Calculated properties

* tetragonal TiTaN (P4/nmm), (001)-oriented surface: r²SCAN (remark: on (001), O next to Ti, H to N) final-state energy for H₂O dissociation onto adjacent sites (r2SCAN) -0.29 eV